Calculations on ThFr2Po3 (No. 12) with r2SCAN+rVV10 yield a formation energy relative to the convex hull of 0.0 meV per atom, a mass density of 7.34 g/cm3 and a formation energy with SOC of -1.081 eV/atom.
Calculations on Bi4CaS7 (No. 8) with r2SCAN+rVV10 yield a volume of 25.6 A^3/atom.
With r2SCAN+U, we obtain for paramontroseite vanadium(IV) oxide an ε2^inter(3 eV) of 1.9 and an ε2^inter(5 eV) of 6.1.
Measurements on CdSrGeS4 (Ama2) find a band gap of 2.6 eV (orthorhombic). Calculations on CdSrGeS4 (No. 40) with r2SCAN+rVV10 yield a calculated band-gap energy of 2.64 eV.
With r2SCAN, we obtain for Nb3W2B6 (Cmmm) an electric field gradient Vzz at W of 8.07 ×10²¹ V/m² and a W-site field-gradient asymmetry parameter of 0.79.
With r2SCAN+rVV10, we obtain for SnRb2As2S6 (No. 147) a NN As–S separation of 2.25 Å, a NN Sn–S separation of 2.58 Å and a NN Rb–S separation of 3.38 Å.
Calculations on Ir4LaB4 (No. 86) with HSE06 + spin-orbit coupling yield a 300 K intrinsic carrier concentration of 3.4e+21 cm⁻³, a 600 K intrinsic carrier concentration of 3.5e+21 cm⁻³ and a 900 K intrinsic carrier concentration of 3.5e+21 cm⁻³.
Calculations on Pb on Bi's site in tetradymite (Bi2Te2S) (R-3m) (in the growth that favours it most) with r2SCAN+rVV10 with HSE06 band edges yield a formation energy in the 0 charge state with the Fermi level at the valence band maximum of 0.65 eV and a formation energy in the -1 charge state with the Fermi level at the valence band maximum of 0.65 eV.
With r2SCAN+U, we obtain for GaFeAg2O4 (No. 164) an rms thermal displacement of O atoms parallel to c at 298 K of 0.072 Å and a root mean square atomic displacement (O, ⊥ c, 298 K) of 0.076 Å.
Calculations on Pt4Ir (No. 87) with r2SCAN yield an ε′(633 nm) of -27 and a dielectric loss factor ε″ at 633 nm wavelength of 26.
Calculations on PtNiMg4La2 (No. 38) with r2SCAN yield a bulk modulus B0 of 59 GPa.
Calculations on Mo2Ru3Cu2Rh (Amm2) with PET-OMat-S (machine-learned potential) yield a min. optical phonon freq. at Γ (imag. as negative) of 55.67 cm⁻¹.
With r2SCAN+rVV10 with HSE06 band edges, we obtain for Ni(Mg) in CdMg2SeS2 (No. 36) an emission FWHM at 300 K for electron capture in charge state +1 of 0.36 eV.
With r2SCAN and r2SCAN+rVV10, we obtain for TaI2Cl2 (No. 71) a wavenumber of the highest-lying longitudinal polar phonon of 382 cm⁻¹.
Calculations on Ni3Ba2O8 (No. 12) (at 600 K) with r2SCAN+U yield a 3rd-order/2nd-order force ratio in percent for thermal displacements with classical statistics of 20, a percentage contribution of four-phonon processes to the scattering of heat-carrying phonons of 6 and a percent of lattice heat conduction due to interband phonon tunneling of 8.
Calculations on RhIrTiMg (No. 216) with r2SCAN yield a DOS near EF (about ±0.4 eV) of 0.218 states/eV per atom.